First-principles data

formula, symmetry, method, cell volume [Å³], number of formula units Z, volume per atom [Å³]
Cd2HgF6, C2/m, GGA-PBEsol, 485.0, 4, 13.47